First-principles data

Within hybrid DFT (HSE06), MgSn2F6 in P21/c is found to have a theoretical Eg of 5.2 eV.